Simulation summary

At the AM05 level, Li2CdSnTe3Se in Cm, no. 8 (remark: doubtful: it includes the strain energy of another functional's geometry) shows a mixing energy relative to Li2CdSnTe4 and Li2CdSnSe4 in the I-42m structure of 3.456 meV per atom.